Tc7N [R-3]
functional: PBEsol with the coupling to phonons
Sommerfeld coefficient γ: 28.84 mJ/(mol K²)